DFT-r2SCAN predicts that Pd4Cu4Au (#139) has an energy above hull of 51 meV/atom, a cohesive energy of 4.02 eV/atom, a states at Fermi level of 0.50 per eV per atom, an unenhanced Sommerfeld coefficient of 10.53 mJ/(mol K²), a density of 11.73 g/cm³ and a formation energy with spin-orbit coupling of -0.086 eV/atom.

DFT-r2SCAN predicts that Hf4Ru3Rh (#139) has an energy above hull of 27 meV/atom, a cohesive energy of 7.08 eV/atom, a states at Fermi level of 0.49 per eV per atom, an unenhanced Sommerfeld coefficient of 9.20 mJ/(mol K²), a density of 13.73 g/cm³ and a formation energy with spin-orbit coupling of -0.868 eV/atom.

DFT-r2SCAN gives Co4ZnGe6 (#121) an energy above hull of 52 meV/atom, a cohesive energy of 4.00 eV/atom, a states at Fermi level of 0.23 per eV per atom, an unenhanced Sommerfeld coefficient of 5.9 mJ/(mol K²) and a density of 7.73 g/cm³.

DFT-r2SCAN predicts that La3CuAu2In3 (P-62m) has an energy above hull of 0.0 meV/atom, a cohesive energy of 4.06 eV/atom, a states at Fermi level of 0.48 per eV per atom, an unenhanced Sommerfeld coefficient of 10.26 mJ/(mol K²), a density of 9.04 g/cm³ and a formation energy with spin-orbit coupling of -0.772 eV/atom.

r2SCAN+U predicts that Ba3Nb2MoO9 (P-3m1) has an energy above hull of 25 meV/atom, a states at Fermi level of 0.15 per eV per atom, an unenhanced Sommerfeld coefficient of 5.2 mJ/(mol K²) and a density of 6.68 g/cm³.

DFT-r2SCAN predicts that YSc4S4 (#12) has an energy above hull of 39 meV/atom, a cohesive energy of 5.44 eV/atom, a states at Fermi level of 0.56 per eV per atom, an unenhanced Sommerfeld coefficient of 11.97 mJ/(mol K²) and a density of 3.71 g/cm³.

DFT-r2SCAN gives Ca4Au3As (#139) an energy above hull of 60 meV/atom, a cohesive energy of 3.63 eV/atom, a states at Fermi level of 0.45 per eV per atom, an unenhanced Sommerfeld coefficient of 8.40 mJ/(mol K²), a density of 7.31 g/cm³ and a formation energy with spin-orbit coupling of -0.943 eV/atom.

DFT-r2SCAN gives ordered Mg0.5Zn0.5TiPd2 (#166) an energy above hull of 43 meV/atom, a cohesive energy of 4.22 eV/atom, a states at Fermi level of 0.70 per eV per atom, an unenhanced Sommerfeld coefficient of 6.60 mJ/(mol K²) and a density of 8.36 g/cm³.

DFT-r2SCAN predicts that Ti4Nb2C3S3 (C2/c) has an energy above hull of 0.0 meV/atom, a cohesive energy of 6.56 eV/atom, a states at Fermi level of 0.37 per eV per atom, an unenhanced Sommerfeld coefficient of 10.6 mJ/(mol K²) and a density of 5.46 g/cm³.

DFT-r2SCAN gives Ca2NiGa2 (#12) an energy above hull of 42 meV/atom, a cohesive energy of 3.36 eV/atom, a states at Fermi level of 0.59 per eV per atom, an unenhanced Sommerfeld coefficient of 6.95 mJ/(mol K²) and a density of 4.25 g/cm³.

DFT-r2SCAN gives Zr2Zn3Ga (#69) an energy above hull of 0.0 meV/atom, a cohesive energy of 3.57 eV/atom, a states at Fermi level of 0.42 per eV per atom, an unenhanced Sommerfeld coefficient of 5.94 mJ/(mol K²) and a density of 7.28 g/cm³.

DFT-r2SCAN gives RuPtAl2 (#123) an energy above hull of 29 meV/atom, a cohesive energy of 5.77 eV/atom, a states at Fermi level of 0.20 per eV per atom, an unenhanced Sommerfeld coefficient of 1.84 mJ/(mol K²), a density of 10.63 g/cm³ and a formation energy with spin-orbit coupling of -0.963 eV/atom.

DFT-r2SCAN predicts that Ti5Sn3Si (P63/mcm) has an energy above hull of 0.0 meV/atom, a cohesive energy of 4.74 eV/atom, a states at Fermi level of 0.65 per eV per atom, an unenhanced Sommerfeld coefficient of 13.77 mJ/(mol K²), a density of 6.45 g/cm³ and a formation energy with spin-orbit coupling of -0.537 eV/atom.

DFT-r2SCAN predicts that Mg2RhPd (#123) has an energy above hull of 0.0 meV/atom, a cohesive energy of 3.87 eV/atom, a states at Fermi level of 0.25 per eV per atom, an unenhanced Sommerfeld coefficient of 2.32 mJ/(mol K²) and a density of 7.07 g/cm³.

DFT-r2SCAN predicts that Mg4NbRh5 (#123) has an energy above hull of 79 meV/atom, a cohesive energy of 4.57 eV/atom, a states at Fermi level of 0.44 per eV per atom, an unenhanced Sommerfeld coefficient of 10.3 mJ/(mol K²) and a density of 7.73 g/cm³.

DFT-r2SCAN gives W2MnNi9 (P4/mmm) an energy above hull of 96 meV/atom, a cohesive energy of 5.10 eV/atom, a states at Fermi level of 0.80 per eV per atom, an unenhanced Sommerfeld coefficient of 22.7 mJ/(mol K²), a density of 11.38 g/cm³ and a formation energy with spin-orbit coupling of -0.016 eV/atom.